yttrium gallium nitride Y3GaN (Pm-3m, #221) | vdW-DF3-opt2 | unit-cell volume (5 atoms): 104.6 Å³ | volume per atom: 20.92 Å³
manganese cadmium nitride Mn3CdN (Pm-3m, #221) | GGA-PBEsol (remark: not the ground state) | volume of the unit cell (Z = 1): 55.90 Å³ | volume per atom: 11.18 Å³
CaZnGe (P63/mmc) | GGA-PBEsol | volume of the conventional unit cell: 125.8 Å³ | number of formula units Z: 2 | volume per atom: 20.96 Å³
K4ICl7 (P1) | GGA-PBEsol | unit-cell volume: 403.0 Å³ | number of formula units Z: 1
Y8GeAs3Se4 (R-3m, #166) | r²SCAN | conventional cell volume (hexagonal axes): 1177 Å³ | number of formula units Z: 3
KCdCO3F (P-6m2, #187) | PET-OMat-S (machine-learned potential) | volume of the conventional unit cell (Z = 1): 102.9 Å³ | volume per atom: 14.70 Å³
BaNH (Ibam, #72) | r²SCAN+rVV10 | conventional cell volume: 432.7 Å³ | number of formula units Z: 8 | volume per atom: 18.03 Å³
Pb2Sn2SeS3 (Cm, #8) | PET-OMat-S (machine-learned potential) | cell volume: 428.7 Å³ | number of atoms in the cell: 16
lanthanum lutetium oxide La5LuO9 (P3m1, #156) | GGA-PBEsol | unit-cell volume: 234.8 Å³ | number of atoms in the cell: 15
Ga4AlN5 (I-4m2) | GFN1-xTB (tight binding) | volume of the unit cell (20 atoms): 255.9 Å³
cesium rubidium cobalt oxide CsRb3Co2O4 (Amm2, #38) | r²SCAN | unit cell volume: 481.0 Å³ | number of atoms in the cell: 20
Sn2Sb2Se5 (Cm) | DFT-LDA | unit cell volume: 484.3 Å³ | number of formula units Z: 2
scandium indium aluminum nitride ScInAlN3 (P3m1, #156) | r²SCAN | cell volume V: 64.83 Å³ | number of formula units Z: 1 | volume per atom: 10.80 Å³
LaRu2GeSi (I4mm, #107) | GGA-PBEsol | conventional cell volume (10 atoms): 178.2 Å³
palladium nickel germanide PdNiGe2 (P2_1/m, #11) | GGA-PBE | unit cell volume (8 atoms): 121.6 Å³
yttrium hafnium sulfide Y2HfS5 (Pbam, #55) | r²SCAN | conventional cell volume: 334.7 Å³ | number of atoms in the cell: 16
magnesium cadmium selenide MgCdSe2 (Pmc2_1, #26) | r²SCANh | volume of the conventional unit cell: 219.4 Å³ | number of formula units Z: 2
LiAlC2O6 (R-3, #148) | MACE-MPA-0 (machine-learned potential) | conventional cell volume (hexagonal axes, 30 atoms): 270.4 Å³
potassium silver uranium telluride K2Ag2UTe4 (C2/m, #12) | r²SCAN+rVV10 | unit cell volume: 567.0 Å³ | number of formula units Z: 2
europium iridium boride EuIr2B2 (Fddd, #70) | r²SCAN | volume of the unit cell: 600.8 Å³ | number of formula units Z: 8
LiSbTe2 (Pnnm) | GGA-PBEsol | cell volume V (Z = 2): 223.1 Å³ | volume per atom: 27.89 Å³
K2Cu2SeTe (P-6m2, #187) | PET-MAD-S 1.6 (machine-learned potential) | volume of the unit cell: 159.1 Å³ | number of atoms in the cell: 6 | volume per atom: 26.51 Å³
thallium cadmium fluoride Tl2CdF4 (I4/mmm, #139) | HSEsol | unit-cell volume: 260.6 Å³ | number of formula units Z: 2 | volume per atom: 18.62 Å³
VCu intermetallic (Pm-3m, #221) | r²SCAN | unit-cell volume (Z = 1): 25.26 Å³